CaBeI4 [I4_1/a] by r²SCAN+rVV10 -> magnetic moment 0.00 μB per formula unit